Calculated properties

| compound | space group | case | functional | result |
|---|---|---|---|---|
| Hf4GeAs | P4/mcc | - | r2SCAN meta-GGA | volume 19.1 Å³/atom |
| Ti2Hf2O | P4/mmm | +1% strain applied along the [110] axis | rSCAN | density of states within about 0.2 eV of the Fermi level 0.703 states/eV per atom; energy relative to the unstrained cell 0.770 meV/atom; uniaxial stress, positive in tension 2.234 GPa |
| matsubaraite (Ti5Sr4Si4O22) | C2/m | at T = 300 K | r2SCAN meta-GGA | frequency below which heat is carried (50%) 69 cm-1; frequency below which heat is carried (90%) 294 cm-1 |
| Sc3InS6 | R3 | Sn on In's site | r2SCAN with HSE06 band edges | transition level above valence band (+1/0) 1.59 eV; transition level below conduction band (+1/0) 0.81 eV; transition level above valence band (0/-1) 1.63 eV; transition level below conduction band (0/-1) 0.77 eV |
| YKP2O6 | C2/c | - | r2SCAN meta-GGA | formation energy -2.76 eV/atom |
| Ca5YAu6 | Immm | - | r2SCAN meta-GGA | absorption of a small sphere in water (400 to 700 nm) 39 μm²/μm³; absorption of a small sphere in water (700 to 1350 nm) 4.4 μm²/μm³ |
| Ru2NbV3 | P4/mmm | - | SevenNet-l3i5 (machine-learned potential) | shear modulus (Hill average) 38.27 GPa; Young's modulus (Hill average) 109.1 GPa; elastic constant C11 309.0 GPa; elastic constant C12 237.8 GPa; elastic constant C13 206.0 GPa; elastic constant C33 291.7 GPa |
| CsH2BrF8 | C2/m | - | r2SCAN shifted to the HSE06 gap | refractive index at long wavelengths 1.57; electronic permittivity 2.47; refractive index at 589 nm 1.60; birefringence at long wavelengths 0.037; birefringence at 589 nm 0.037; Abbe number 24 |
| GaRu6Ta5 | Immm | - | r2SCAN meta-GGA | electrons per atom (filled shells, Ta 5d) 3.8; band centre from the Fermi level (filled shells, Ta 5d) -3.59 eV; electrons per atom (filled shells, Ru 4d) 7.3; band centre from the Fermi level (filled shells, Ru 4d) -3.48 eV; electrons per atom (filled shells, Ga 4s) 1.1; band centre from the Fermi level (filled shells, Ga 4s) -8.15 eV |
| NbZr3Hf3N8 | R-3m | - | r2SCAN meta-GGA | field gradient Vzz (Hf) 2.49 ×10²¹ V/m²; field gradient's asymmetry (Hf) 0.33; quadrupole coupling size (Hf) 203 MHz; highest NQR line (Hf) 43.0 MHz; field gradient Vzz (Zr) -1.00 ×10²¹ V/m²; field gradient's asymmetry (Zr) 0.12 |
| low quartz (SiO2) | - | arsenic substituting for silicon | HSE06 hybrid DFT | emission width at 300 K (hole capture at charge 0) 1.06 eV |
| Hf2V3NbN6 | P-6m2 | - | PET-OMAD-S (machine-learned potential) | elastic constant C44 109.6 GPa; Poisson's ratio (Hill average) 0.287; longitudinal speed of sound in a polycrystal 6.951 km/s; transverse speed of sound in a polycrystal 3.800 km/s; elastic Debye temperature 591.6 K |